Gd$_{2}$CrO$_{6}$ (I$\bar{4}$2m); r²SCAN; theoretical bandgap of the Li-filled structure 0.47 eV